Calculated properties

orthorhombic ZnSiN$_2$
functional: TASK
calculated TASK lowest direct band gap minus fundamental band gap: 0.27 eV